PBEsol gives RaSeO4 in I41/a a cell volume of 397.7 Å³, a number of formula units Z of 4 and a volume per atom of 16.57 Å³.
PBEsol predicts that MnCu8 in I4/mmm (remark: not the ground state) has a cell volume (18 atoms) of 208.4 Å³.
PBE predicts that InGa4Sb5 in R3m has a cell volume (hexagonal axes) of 938.9 Å³, a number of formula units Z of 3 and a volume per atom of 31.30 Å³.
r²SCANh gives MgHgSi2As4 in I-4 a cell volume (16 atoms) of 375.7 Å³.
r2SCAN predicts that NiAs-type LaI has a cell volume of 134.1 Å³ and a number of atoms in the cell of 4.
PET-OMAD-S (machine-learned potential) predicts that Sr6Te2S3Se in C2 has a cell volume of 724.7 Å³ and a number of atoms in the cell of 24.
r2SCAN gives Na2MgIn4 in R-3m a cell volume (hexagonal axes) of 540.1 Å³, a number of atoms in the cell of 21 and a volume per atom of 25.72 Å³.
PBEsol gives Zr3Co6Al2In in Immm a cell volume of 334.1 Å³, a number of atoms in the cell of 24 and a volume per atom of 13.92 Å³.
HSE06 gives MnBi2O6 in P-31m (remark: not the ground state; doubtful) a cell volume (9 atoms) of 119.7 Å³.
r2SCAN predicts that Sc2Pt4Zn3 in C2/m has a cell volume (18 atoms) of 280.6 Å³.
PBEsol gives Li4YLu3Pt4Ge4 in P-43m a cell volume of 261.0 Å³ and a number of atoms in the cell of 16.
PBE+U gives Li3Ni4O4F3 in I4/mmm a cell volume of 252.6 Å³, a number of atoms in the cell of 28 and a volume per atom of 9.020 Å³.
PBE+D3(BJ) predicts that WVO4 in P-6m2 has a cell volume (6 atoms) of 66.17 Å³.
HSE06 predicts that Zn2SnSiAs4 in I-4 has a cell volume of 376.5 Å³ and a number of atoms in the cell of 16.
GFN1-xTB (tight binding) gives TaTi3C2N2 in P4/mmm a cell volume (8 atoms) of 71.20 Å³.
HSE06 gives tetragonal CaTiO3 perovskite a cell volume (20 atoms) of 222.9 Å³ and a volume per atom of 11.15 Å³.
PBEsol gives CsTlIn2Cl4 in P2/m a cell volume of 268.3 Å³, a number of formula units Z of 1 and a volume per atom of 33.54 Å³.
HSE06 gives PbFe4O7 in P21/m a cell volume of 312.7 Å³, a number of formula units Z of 2 and a volume per atom of 13.03 Å³.
PET-OMat-S (machine-learned potential) gives ZrIrNi2Si4 in Pm a cell volume of 228.9 Å³ and a number of atoms in the cell of 16.
r2SCAN predicts that AlRhZrO5 in Pc has a cell volume of 665.6 Å³, a number of formula units Z of 8 and a volume per atom of 10.40 Å³.
LDA predicts that Ti3W2VN6 in Amm2 has a cell volume (Z = 2) of 220.7 Å³.
r2SCAN predicts that PbWF6 in R-3 has a cell volume (hexagonal axes, Z = 3) of 399.9 Å³.
r²SCAN+U+rVV10 predicts that Mn2Cl5 in Cc has a cell volume of 641.2 Å³, a number of formula units Z of 4 and a volume per atom of 22.90 Å³.
HSE06 predicts that MnTe in P42/mnm (remark: not the ground state) has a cell volume (8 atoms) of 276.8 Å³.
r2SCAN gives RhPd5In6 in Cmmm a cell volume (Z = 2) of 414.5 Å³.
r2SCAN predicts that Rb2SnO2 in P212121 has a cell volume (20 atoms) of 488.8 Å³.
MACE-MPA-0 (machine-learned potential) gives NiCuAl in Imma a cell volume (Z = 4) of 152.6 Å³ and a volume per atom of 12.72 Å³.
OFR2 predicts that Sc2SbAs in R-3m has a cell volume (hexagonal axes, 12 atoms) of 268.1 Å³ and a volume per atom of 22.34 Å³.
PET-OMat-S (machine-learned potential) gives ScZr2V in Pmm2 a cell volume (Z = 1) of 84.90 Å³.
PBEsol predicts that La2AuGe in P4/mmm has a cell volume (4 atoms) of 101.4 Å³.
r²SCAN+U predicts that BaNi3CoO8 in R-3m has a cell volume (hexagonal axes) of 513.6 Å³ and a number of atoms in the cell of 39.
r2SCAN predicts that Sr2Au9Zn3 in C222 has a cell volume (28 atoms) of 542.1 Å³ and a volume per atom of 19.36 Å³.